Calculated properties

CoCu5Al6 (C2/m) was studied in PBEsol (remark: doubtful: the cell and its end members may not have kept one structure), where its energy of mixing from CoAl and CuAl in the Pm-3m structure equals -36.16 meV/atom.